First-principles data

[r2SCAN] HgBe₃S₂Te₂ (P3m1, no. 156): unit cell volume = 184.5 Å³, number of atoms in the cell = 8
[PBEsol] Ta3MoV2C6 (P4mm): unit cell volume = 122.2 Å³, number of formula units Z = 1, volume per atom = 10.18 Å³
[r2SCAN] Zn₂GeS₄ (I-42m, no. 121): unit cell volume (Z = 2) = 297.4 Å³
[r²SCAN+SOC] CsTlTcFCl5 (Imm2): unit cell volume (18 atoms) = 492.2 Å³, volume per atom = 27.35 Å³
[N12] Ta₂Pt (I4/mmm, no. 139): unit cell volume (Z = 2) = 99.87 Å³
[LDA] CsSnAs (P63mc): unit cell volume (Z = 2) = 201.2 Å³
[PBEsol] Ni₂CoCuIn₈ (P422, no. 89): unit cell volume (12 atoms) = 218.7 Å³
[Stillinger-Weber (force field)] Cd₂Zn₂S₃Se (P3m1, no. 156): unit cell volume = 184.6 Å³, number of formula units Z = 1, volume per atom = 23.07 Å³